DFT (r2SCAN) predicts that iridium-193 Mössbauer spectra of GeIrTe [P2$_1$/c] has an isomer shift (IS) at the Ir site relative to Ir metal of -0.53 mm/s.
DFT (r2SCAN) predicts that iridium-193 Mössbauer spectra of LaGd$_2$Mg$_3$Ir$_2$Pt [Amm2] has an isomer shift (IS) at the Ir site relative to Ir metal of 2.29 mm/s.
DFT (r2SCAN) gives iridium-193 Mössbauer spectra of Y$_3$RhIr$_2$ [Cmmm] an isomer shift (IS) at the Ir site relative to Ir metal of 1.46 mm/s.
DFT (r2SCAN) gives iridium-193 Mössbauer spectra of BaIrSnGe [P4/nmm] an isomer shift (IS) at the Ir site relative to Ir metal of -0.45 mm/s.